DFT results

According to MACE-MPA-0 (machine-learned potential), cobalt monoboride (space group I41/amd) has a volume of the unit cell (16 atoms) of 125.7 Å³.
At the r²SCAN+D3 level, Ca(OH)Cl·5H2O (space group C2) shows a volume of the unit cell of 304.0 Å³, a number of formula units Z of 2 and a volume per atom of 8.000 Å³.
At the r²SCAN+rVV10 level, LaAu2Bi (space group P63/mmc) shows a volume of the unit cell (8 atoms) of 199.7 Å³ and a volume per atom of 24.96 Å³.
At the DFT (PBEsol) level, TiPdS2 (space group P-6m2) shows a volume of the unit cell of 68.52 Å³, a number of formula units Z of 1 and a volume per atom of 17.13 Å³.
According to DFT (PBEsol), CrTiHfN3 (space group I4mm) has a volume of the unit cell of 119.8 Å³ and a number of formula units Z of 2.
At the PET-MAD-S 1.6 (machine-learned potential) level, NaCaYF6 (space group P3) shows a volume of the unit cell of 108.9 Å³, a number of atoms in the cell of 9 and a volume per atom of 12.11 Å³.
According to HSE06 hybrid DFT, TiNbSb (space group I4/mmm) has a volume of the unit cell of 230.2 Å³ and a number of formula units Z of 4.
At the r²SCAN0 level, EuMg2Sb2 (space group P-3m1) shows a volume of the unit cell (5 atoms) of 148.6 Å³ and a volume per atom of 29.71 Å³.
According to BLYP, SrMgTiPt2 (space group I-4m2) has a volume of the unit cell of 225.5 Å³ and a number of formula units Z of 2.
At the r²SCAN+rVV10 level, Li3MgPt2 (space group Fmmm) shows a volume of the unit cell of 666.2 Å³ and a number of atoms in the cell of 48.
According to HSE06+D3, silicon ditelluride (space group P42/nmc) has a volume of the unit cell (Z = 8) of 713.0 Å³ and a volume per atom of 29.71 Å³.
At the r2SCAN meta-GGA level, W2AlC (space group P63/mmc) shows a volume of the unit cell (Z = 2) of 105.3 Å³ and a volume per atom of 13.16 Å³.
According to DFT-LDA, LiYRhP (space group F-43m) has a volume of the unit cell of 237.0 Å³, a number of atoms in the cell of 16 and a volume per atom of 14.81 Å³.
According to DFT (PBE), In2GaAlP4 (space group Pmm2) has a volume of the unit cell of 187.9 Å³, a number of atoms in the cell of 8 and a volume per atom of 23.48 Å³.
At the vdW-DF2 level, Li2Pt3B (space group P4332) shows a volume of the unit cell (Z = 4) of 345.6 Å³.
According to DFT (PBEsol), caesium (space group Im-3m) has a volume of the unit cell (2 atoms) of 217.3 Å³.
At the DFT-LDA level, V2WO8 (space group P2) shows a volume of the unit cell (11 atoms) of 136.2 Å³ and a volume per atom of 12.39 Å³.
At the r2SCAN meta-GGA level, Zn6SeTe5 (space group Pmm2) shows a volume of the unit cell (Z = 1) of 330.5 Å³.
At the DFT (PBEsol) level, YIrCoSi2 (space group I-4m2) shows a volume of the unit cell (Z = 2) of 152.5 Å³ and a volume per atom of 15.25 Å³.
At the SOGGA level, NbW2RuN4 (space group P3m1) shows a volume of the unit cell (Z = 1) of 80.49 Å³ and a volume per atom of 10.06 Å³.
At the r²SCAN+rVV10 level, SrCaZn2F8 (space group I-4) shows a volume of the unit cell of 318.7 Å³ and a number of atoms in the cell of 24.
At the rigid-ion Morse (force field) level, monoclinic zirconium(IV) oxide (space group P21/c) shows a volume of the unit cell (12 atoms) of 141.6 Å³.
At the DFT (PBE) level, disilver telluride (space group P63/m) shows a volume of the unit cell of 952.2 Å³ and a number of atoms in the cell of 18.
According to DFT-LDA, LaCu4Zn2 (space group I4/mmm) has a volume of the unit cell of 202.4 Å³ and a number of atoms in the cell of 14.